crystal  space group  functional  non-SOC r2SCAN band gap [eV]
AlRbTe2  I4/mcm  r2SCAN meta-GGA  2.24
PtS6Te2  C2/m  r2SCAN meta-GGA  0.74
I6K2O18Ti  R-3  r2SCAN meta-GGA  3.03
GaI5K2  I4mm  r2SCAN meta-GGA  1.59
Cu2ZrTeSeS  C2/m  r2SCAN meta-GGA  0.16
GeSe4Zn2  I-42m  r2SCAN meta-GGA  2.00
Ca3GaP3  Cmce  r2SCAN meta-GGA  0.94
ClInO4W  C2/m  r2SCAN meta-GGA  4.62
LaCuW2O8  P-1  r2SCAN meta-GGA  1.50
CuInHfSe3  Cmcm  r2SCAN meta-GGA  0.74
LaTeF  P-6m2  r2SCAN meta-GGA  1.06
AcP5  P21/m  r2SCAN meta-GGA  0.13
Ca3NP  Pnma  r2SCAN meta-GGA  1.56
Br3CsZn  C2/m  r2SCAN meta-GGA  4.33
Hg2Rb2STe2  C2/m  r2SCAN meta-GGA  0.80
NaS4ScSi  P21/m  r2SCAN meta-GGA  2.21